First-principles data

When YCu2O4 in C2/c (300 K) is calculated with r2SCAN, the median free path (heat carriers) is 75 nm, the median speed (heat carriers) is 3.4 km/s and the median lifetime (heat carriers) is 20 ps.
We ran r²SCAN+U on Sr6NiRu2O12 in C2/m (at 300 K) and found that its median free path (heat carriers) is 32 nm, its median speed (heat carriers) is 3.2 km/s and its median lifetime (heat carriers) is 9.0 ps.
We ran r2SCAN on polar orthorhombic zirconia (300 K) and found that its median free path (heat carriers) is 31 nm, its median speed (heat carriers) is 3.7 km/s and its median lifetime (heat carriers) is 7.2 ps.
We ran r2SCAN on delafossite copper gallium oxide (300 K) and found that its median free path (heat carriers) is 140 nm, its median speed (heat carriers) is 3.9 km/s and its median lifetime (heat carriers) is 28 ps.